Simulation summary

formula & symmetry & method & average net Bader charge per Mg atom [e] & average net Bader charge per Rh atom [e] & average net Bader charge per B atom [e] \\
\hline
Mg$_{2}$Rh$_{12}$B$_{7}$ & P-6, No. 174 & r2SCAN & 1.64 & -0.34 & 0.11 \\